DFT results

* NaCdIn2 (Cmcm): r²SCAN heat of formation -0.2 eV atom⁻¹